## NbCo₃NiAg in R3m
r²SCAN results
remark: another spin order may be lower
magnetic moment: 4.19 μB/formula unit

## ZrRhAs in Pnma
r²SCAN results
magnetic moment: 0.00 μB per formula unit